When orthorhombic MgCdZn4Se2Te4 (C222) is calculated with HSE12, the conventional cell volume (Z = 2) is 684.5 Å³. When tetragonal VPt12Ga3 (P4/mmm) is calculated with DFT (r2SCAN), the unit-cell volume is 238.2 Å³ and the number of formula units Z is 1. We ran DFT (PBEsol) on tetragonal CaPbHf2O6 (P4/mmm) and found that its cell volume is 136.2 Å³ and its number of atoms in the cell is 10. We ran rev-vdW-DF2 on cinnabar (HgS) (P3221) and found that its volume of the unit cell (Z = 3) is 145.9 Å³. We ran EAM (force field) on orthorhombic Ti2TaCo6Al3 (Pmm2) and found that its unit cell volume is 166.6 Å³, its number of formula units Z is 1 and its volume per atom is 13.89 Å³. When half-Heusler lanthanum platinum bismuthide (F-43m) is calculated with DFT (r2SCAN), the volume of the conventional unit cell (12 atoms) is 334.0 Å³. We ran hybrid DFT (HSE06) on tetragonal LaAuIn3 (I4mm) and found that its cell volume is 254.5 Å³ and its number of formula units Z is 2. When Al3InN4 (Pm-3m) is calculated with PBE+rVV10L, the cell volume is 78.25 Å³ and the number of formula units Z is 1.